Calculations on Sr₄Al₅Ge₆ [Cmc2₁] with r2SCAN yield a ρλ along the worst axis of 82.2 ×10⁻¹⁶ Ω m².
Calculations on La₂IBr₂ [C2/m] with r²SCAN+rVV10 yield a ρλ along the worst axis of 143 ×10⁻¹⁶ Ω m² and a transport spin polarization Pt of -2 %.
With r2SCAN, we obtain for Y3CuGa3Ge2 [P-62m] a ρλ along the worst axis of 22.4 ×10⁻¹⁶ Ω m².
Calculations on RbCdIn6 [P4/mmm] with r2SCAN yield a ρλ along the worst axis of 58.3 ×10⁻¹⁶ Ω m².
Calculations on Sc13Zr3 [Amm2] with r2SCAN yield a ρλ along the worst axis of 40.7 ×10⁻¹⁶ Ω m² and a transport spin polarization Pt of 44 %.
Calculations on Ca3Mg7Au4 [C2/m] with r2SCAN yield a ρλ along the worst axis of 25.2 ×10⁻¹⁶ Ω m².
Calculations on SrLaIr2Ga2 [P-3m1] with r2SCAN yield a ρλ along the worst axis of 26.1 ×10⁻¹⁶ Ω m².
With r2SCAN, we obtain for HfMnSi [P4/nmm] a ρλ along the worst axis of 43.3 ×10⁻¹⁶ Ω m².
With r²SCAN+rVV10, we obtain for Ba4AuBi2 [R-3m] a ρλ along the worst axis of 41.4 ×10⁻¹⁶ Ω m².
Calculations on GdNiSb₂ [P4/nmm] with r2SCAN yield a ρλ along the worst axis of 51.0 ×10⁻¹⁶ Ω m².
With r2SCAN, we obtain for La₃Mg₂Al [P4/mmm] a ρλ along the worst axis of 37.6 ×10⁻¹⁶ Ω m².
Calculations on Y₂Ag₅ [Ibam] with r2SCAN yield a ρλ along the worst axis of 18.8 ×10⁻¹⁶ Ω m².
With r2SCAN, we obtain for MgCu₂In₂ [Pmmn] a ρλ along the worst axis of 18.8 ×10⁻¹⁶ Ω m².
With r2SCAN, we obtain for Ti₃Mn₂Ga [P4/mmm] a ρλ along the worst axis of 53.5 ×10⁻¹⁶ Ω m².
With r2SCAN, we obtain for YAu2ZnAl [I-4m2] a ρλ along the worst axis of 14.6 ×10⁻¹⁶ Ω m².
With r2SCAN, we obtain for HfVPt₆ [P4/mmm] a ρλ along the worst axis of 19.9 ×10⁻¹⁶ Ω m² and a transport spin polarization Pt of 11 %.